{"compound": "vacancy-ordered double perovskite Cs2SnBr6", "space_group": "Fm-3m", "system": "at 300 K", "method": "r²SCAN+rVV10", "frequency at which the normalised accumulated lattice thermal conductivity for 100 nm crystallites reaches 50% [cm-1]": 28, "frequency at which the normalised accumulated lattice thermal conductivity for 100 nm crystallites reaches 90% [cm-1]": 104}
{"compound": "VBeLa3S7", "space_group": "#173", "system": "at a temperature of 300 K", "method": "DFT (r2SCAN)", "frequency at which the normalised accumulated lattice thermal conductivity for 100 nm crystallites reaches 50% [cm-1]": 44, "frequency at which the normalised accumulated lattice thermal conductivity for 100 nm crystallites reaches 90% [cm-1]": 176}
{"compound": "BiCr3B4O12", "space_group": "#155", "system": "at a temperature of 300 K", "method": "r²SCAN+U", "frequency at which the normalised accumulated lattice thermal conductivity for 100 nm crystallites reaches 50% [cm-1]": 125, "frequency at which the normalised accumulated lattice thermal conductivity for 100 nm crystallites reaches 90% [cm-1]": 286}
{"compound": "Ca5SnS6", "space_group": "C2/m", "system": "at 600 K", "method": "DFT (r2SCAN)", "frequency at which the normalised accumulated lattice thermal conductivity for 100 nm crystallites reaches 50% [cm-1]": 118, "frequency at which the normalised accumulated lattice thermal conductivity for 100 nm crystallites reaches 90% [cm-1]": 253}
{"compound": "AlBiCa2O6", "space_group": "#14", "system": "at a temperature of 300 K", "method": "DFT (r2SCAN)", "frequency at which the normalised accumulated lattice thermal conductivity for 100 nm crystallites reaches 50% [cm-1]": 83, "frequency at which the normalised accumulated lattice thermal conductivity for 100 nm crystallites reaches 90% [cm-1]": 269}
{"compound": "AgAuF4", "space_group": "I4/mcm", "system": "at 300 K", "method": "DFT (r2SCAN)", "frequency at which the normalised accumulated lattice thermal conductivity for 100 nm crystallites reaches 50% [cm-1]": 40, "frequency at which the normalised accumulated lattice thermal conductivity for 100 nm crystallites reaches 90% [cm-1]": 141}
{"compound": "NaCaSiO4H", "space_group": "#4", "system": "at a temperature of 300 K", "method": "DFT (r2SCAN)", "frequency at which the normalised accumulated lattice thermal conductivity for 100 nm crystallites reaches 50% [cm-1]": 106, "frequency at which the normalised accumulated lattice thermal conductivity for 100 nm crystallites reaches 90% [cm-1]": 286}
{"compound": "MnTiP2O8", "space_group": "#11", "system": "at a temperature of 300 K", "method": "r²SCAN+U", "frequency at which the normalised accumulated lattice thermal conductivity for 100 nm crystallites reaches 50% [cm-1]": 80, "frequency at which the normalised accumulated lattice thermal conductivity for 100 nm crystallites reaches 90% [cm-1]": 257}
{"compound": "Ba3LaS4", "space_group": "P2/c", "system": "at 300 K", "method": "r²SCAN+rVV10", "frequency at which the normalised accumulated lattice thermal conductivity for 100 nm crystallites reaches 50% [cm-1]": 57, "frequency at which the normalised accumulated lattice thermal conductivity for 100 nm crystallites reaches 90% [cm-1]": 83}
{"compound": "inverse spinel magnesium indate", "space_group": "#74", "system": "at a temperature of 600 K", "method": "DFT (r2SCAN)", "frequency at which the normalised accumulated lattice thermal conductivity for 100 nm crystallites reaches 50% [cm-1]": 80, "frequency at which the normalised accumulated lattice thermal conductivity for 100 nm crystallites reaches 90% [cm-1]": 219}
{"compound": "CoYF5", "space_group": "#15", "system": "at a temperature of 300 K", "method": "r²SCAN+U", "frequency at which the normalised accumulated lattice thermal conductivity for 100 nm crystallites reaches 50% [cm-1]": 75, "frequency at which the normalised accumulated lattice thermal conductivity for 100 nm crystallites reaches 90% [cm-1]": 297}
{"compound": "AgIn3P2Se2", "space_group": "P-4m2", "system": "at 300 K", "method": "r²SCAN+rVV10", "frequency at which the normalised accumulated lattice thermal conductivity for 100 nm crystallites reaches 50% [cm-1]": 62, "frequency at which the normalised accumulated lattice thermal conductivity for 100 nm crystallites reaches 90% [cm-1]": 133}
{"compound": "Na5GdMo4O16", "space_group": "I41/a", "system": "at 300 K", "method": "DFT (r2SCAN)", "frequency at which the normalised accumulated lattice thermal conductivity for 100 nm crystallites reaches 50% [cm-1]": 42, "frequency at which the normalised accumulated lattice thermal conductivity for 100 nm crystallites reaches 90% [cm-1]": 165}
{"compound": "Ca3SnSe4", "space_group": "P4/mmm", "system": "at 300 K", "method": "r²SCAN+rVV10", "frequency at which the normalised accumulated lattice thermal conductivity for 100 nm crystallites reaches 50% [cm-1]": 93, "frequency at which the normalised accumulated lattice thermal conductivity for 100 nm crystallites reaches 90% [cm-1]": 141}
{"compound": "Ca3Ce2ZrN6", "space_group": "C2/m", "system": "at 600 K", "method": "DFT (r2SCAN)", "frequency at which the normalised accumulated lattice thermal conductivity for 100 nm crystallites reaches 50% [cm-1]": 86, "frequency at which the normalised accumulated lattice thermal conductivity for 100 nm crystallites reaches 90% [cm-1]": 257}
{"compound": "MoSnO2", "space_group": "#13", "system": "at a temperature of 600 K", "method": "r²SCAN+U+rVV10", "frequency at which the normalised accumulated lattice thermal conductivity for 100 nm crystallites reaches 50% [cm-1]": 92, "frequency at which the normalised accumulated lattice thermal conductivity for 100 nm crystallites reaches 90% [cm-1]": 248}
{"compound": "InBiSeS2", "space_group": "#11", "system": "at a temperature of 300 K", "method": "r²SCAN+rVV10", "frequency at which the normalised accumulated lattice thermal conductivity for 100 nm crystallites reaches 50% [cm-1]": 35, "frequency at which the normalised accumulated lattice thermal conductivity for 100 nm crystallites reaches 90% [cm-1]": 115}
{"compound": "CaMgSnO4", "space_group": "Imma", "system": "at 300 K", "method": "DFT (r2SCAN)", "frequency at which the normalised accumulated lattice thermal conductivity for 100 nm crystallites reaches 50% [cm-1]": 87, "frequency at which the normalised accumulated lattice thermal conductivity for 100 nm crystallites reaches 90% [cm-1]": 242}
{"compound": "WMoTe4", "space_group": "P-6m2", "system": "at 600 K", "method": "r²SCAN+rVV10", "frequency at which the normalised accumulated lattice thermal conductivity for 100 nm crystallites reaches 50% [cm-1]": 59, "frequency at which the normalised accumulated lattice thermal conductivity for 100 nm crystallites reaches 90% [cm-1]": 96}